First-principles data

[TPSS] ordered AlP0.8Sb0.2 (space group I-4): cell volume (20 atoms) = 444.5 Å³
[vdW-DF-C09] Ru (space group Cmcm): unit cell volume (4 atoms) = 53.73 Å³
[GGA-PBEsol] Zr5Ni3 (space group P4/mmm): volume of the unit cell (8 atoms) = 139.4 Å³, volume per atom = 17.43 Å³
[MACE-MPA-0 (machine-learned potential)] stishovite (SiO2) (space group P42/mnm): volume of the conventional unit cell (Z = 2) = 48.73 Å³
[r²SCAN] CoRu2Ga3 (space group P4/mmm): unit cell volume (Z = 1) = 77.64 Å³
[MACE-MPA-0 (machine-learned potential)] Zr2PtNiSi2 (space group P21/m): unit cell volume = 190.6 Å³, number of atoms in the cell = 12, volume per atom = 15.89 Å³
[r²SCAN] Ba5Si8O21 (space group C2/c): cell volume V = 2134 Å³, number of formula units Z = 4, volume per atom = 15.69 Å³
[MACE-MPA-0 (machine-learned potential)] Er3AlN (space group Pm-3m): volume of the unit cell (Z = 1) = 105.5 Å³
[r²SCAN+rVV10] LiAl5 (space group P6/mmm): unit cell volume (Z = 1) = 112.2 Å³
[HSE] ZnSe (space group R3m): unit cell volume (hexagonal axes) = 556.1 Å³, number of formula units Z = 12
[HSE] CuY3N (space group Pm-3m): unit cell volume = 107.0 Å³, number of atoms in the cell = 5
[r²SCAN+rVV10] BaCa2F6 (space group Immm): volume of the unit cell = 274.5 Å³, number of formula units Z = 2, volume per atom = 15.25 Å³
[r²SCAN] BaSc8Sn2Te8 (space group P2/m): volume of the unit cell = 557.8 Å³, number of formula units Z = 1, volume per atom = 29.36 Å³
[LDA] Sn3N4 (space group R-3m): unit cell volume (hexagonal axes, 21 atoms) = 270.0 Å³
[r²SCAN+rVV10] Hf5Ru4Co (space group P4/mmm): unit cell volume = 164.0 Å³, number of formula units Z = 1
[r²SCAN] ScTaIr2 (space group P4/mmm): volume of the conventional unit cell (Z = 1) = 65.12 Å³
[r²SCAN+rVV10] mackinawite (FeS) (space group P4/nmm): cell volume (Z = 2) = 73.44 Å³
[r²SCAN] MgSc2Hf2TiN6 (space group C2/m): unit cell volume = 263.5 Å³, number of formula units Z = 2
[MACE-MPA-0 (machine-learned potential)] W2CoNi (space group Pmmm): volume of the conventional unit cell = 52.96 Å³, number of atoms in the cell = 4
[GGA-PBEsol] Ti3CN2 (space group Cm): unit cell volume = 118.2 Å³, number of atoms in the cell = 12, volume per atom = 9.847 Å³
[LDA] Zn4ZrP2Bi2 (space group P4/mmm): unit cell volume = 190.5 Å³, number of atoms in the cell = 9
[r²SCAN+D3(BJ)] Se (space group Pm-3m): conventional cell volume (1 atom) = 21.92 Å³
[r²SCAN+D3(BJ)] YLuCl2Br4 (space group C2): conventional cell volume (16 atoms) = 525.0 Å³, volume per atom = 32.81 Å³
[PET-OMat-S (machine-learned potential)] ordered GaP0.25As0.25Sb0.5 (space group Cm): unit-cell volume (16 atoms) = 418.1 Å³
[PET-OMAD-S (machine-learned potential)] HfScZnGa (space group F-43m): unit cell volume (16 atoms) = 283.6 Å³
[AM05] Ta (space group Fm-3m): unit cell volume (4 atoms) = 72.71 Å³, volume per atom = 18.18 Å³
[PET-OMat-S (machine-learned potential)] Zr4W (space group I4/m): conventional cell volume = 216.5 Å³, number of atoms in the cell = 10
[HSE] Pb2HgSeTe2 (space group Imm2): volume of the unit cell (Z = 2) = 368.8 Å³
[r²SCAN] TaSi4C5 (space group Imm2): cell volume = 220.9 Å³, number of atoms in the cell = 20, volume per atom = 11.05 Å³
[SCAN] InSb: cell volume V = 274.6 Å³, number of formula units Z = 4
[r²SCAN] SrB2S4 (space group P4/nbm): volume of the unit cell (Z = 2) = 273.7 Å³
[r²SCAN] Hg2NiWO6 (space group P1): cell volume (20 atoms) = 291.2 Å³, volume per atom = 14.56 Å³